compound  symmetry  theory  remark  result
3R-MoS2  R3m  PBE+D3(BJ)  -  volume of the unit cell (hexagonal axes, 9 atoms) 154.5 Å³
Cd$_2$SeTe  P3m1, No. 156  bond-order (force field)  -  volume of the unit cell 245.5 Å³; number of formula units Z 2
SrMgBe$_2$F$_8$  C2/m, No. 12  r2SCAN meta-GGA  -  volume of the unit cell 298.8 Å³; number of atoms in the cell 24
FePd$_2$Be$_3$  P4/mmm, No. 123  r2SCAN meta-GGA  -  volume of the unit cell (6 atoms) 63.90 Å³
Sc$_2$Mn$_3$Si  P6$_3$/mmc, No. 194  r2SCAN meta-GGA  -  volume of the unit cell (Z = 2) 193.4 Å³
LaInGa$_2$O$_6$  C2/c, No. 15  r2SCAN+rVV10  -  volume of the unit cell 526.8 Å³; number of atoms in the cell 40; volume per atom 13.17 Å³
SiO$_2$  I4$_1$/amd, No. 141  PET-OMAD-S (machine-learned potential)  -  volume of the unit cell 103.5 Å³; number of formula units Z 4; volume per atom 8.626 Å³
Ga5Al3As8  R3m  HSE06 hybrid DFT  -  volume of the unit cell (hexagonal axes) 1101 Å³; number of formula units Z 3
Sc$_3$Zr  Pmm2, No. 25  SOGGA  -  volume of the unit cell 92.52 Å³; number of atoms in the cell 4
LiCu$_2$Ge  Fm$\bar{3}$m, No. 225  AM05  -  volume of the unit cell (Z = 4) 198.3 Å³
Cu4Zn2Si2S6TeSe  Pm  DFT (PBEsol)  -  volume of the unit cell 304.0 Å³; number of formula units Z 1; volume per atom 19.00 Å³
B3As2Sb  P3m1  DFT (PBEsol)  -  volume of the unit cell 90.40 Å³; number of atoms in the cell 6
AlGa2N3  Fmm2  rVV10  doubtful: it relaxed to a cell whose proportions differ from the given one's by over 8%  volume of the unit cell (Z = 4) 332.0 Å³
AlWCN  P3m1, No. 156  DFT (PBEsol)  -  volume of the unit cell (4 atoms) 46.92 Å³
ordered Ca$_{0.5}$Sr$_{0.5}$TiO$_3$  Fm$\bar{3}$m, No. 225  DFT-LDA  -  volume of the unit cell 451.7 Å³; number of atoms in the cell 40
Sr$_2$Bi$_2$MgTi$_3$O$_{12}$  C2, No. 5  r2SCAN meta-GGA  -  volume of the unit cell 493.2 Å³; number of atoms in the cell 40; volume per atom 12.33 Å³
Mg$_2$SSe  I$\bar{4}$2d, No. 122  DFT (PBEsol)  -  volume of the unit cell 388.3 Å³; number of formula units Z 4; volume per atom 24.27 Å³
Li$_4$Pt$_3$Si  R32, No. 155  r2SCAN+rVV10  -  volume of the unit cell (hexagonal axes, 48 atoms) 673.4 Å³
pyrite CuS$_2$  -  DFT (PBEsol)  -  volume of the unit cell (12 atoms) 185.1 Å³
PbSn$_3$Se$_4$  Cmmm, No. 65  WC  -  volume of the unit cell (Z = 2) 439.0 Å³
Rb₄La₃UTe₈  No. 166  r2SCAN+rVV10  -  volume of the unit cell (hexagonal axes, Z = 3) 1926 Å³
Ca$_3$MgC$_6$  Pm, No. 6  HISS  -  volume of the unit cell 157.7 Å³; number of atoms in the cell 10
BeTe  Pm-3n  r2SCAN meta-GGA  -  volume of the unit cell 340.7 Å³; number of formula units Z 6
Sb$_8$Te$_9$  R$\bar{3}$m, No. 166  r2SCAN meta-GGA  -  volume of the unit cell (hexagonal axes) 1725 Å³; number of atoms in the cell 51
Gd$_5$Y$_3$O$_{12}$  I2$_1$2$_1$2$_1$, No. 24  r2SCAN+rVV10  -  volume of the unit cell 1225 Å³; number of atoms in the cell 80; volume per atom 15.31 Å³
Tl$_6$SeI$_4$  P4/mnc, No. 128  RPBE  it relaxed far from the starting structure  volume of the unit cell 1111 Å³; number of atoms in the cell 22
ordered Ta$_{1.25}$Nb$_{0.75}$C  Pm, No. 6  r2SCAN meta-GGA  -  volume of the unit cell 166.6 Å³; number of atoms in the cell 12
Ti$_3$AlC$_2$  P6$_3$/mmc, No. 194  DFT (PBE)  -  volume of the unit cell (Z = 2) 153.3 Å³; volume per atom 12.78 Å³
Ta$_5$WN$_6$  P$\bar{6}$, No. 174  N12  -  volume of the unit cell 131.9 Å³; number of formula units Z 1
Zr$_2$CS MAX phase  -  r2SCAN meta-GGA  -  volume of the unit cell 124.1 Å³; number of atoms in the cell 8
AgPaS$_3$  Cmcm, No. 63  r2SCAN meta-GGA  -  volume of the unit cell (20 atoms) 428.8 Å³
Nb2IrCo  R-3m  HSE12s  doubtful  volume of the unit cell (hexagonal axes, Z = 3) 188.3 Å³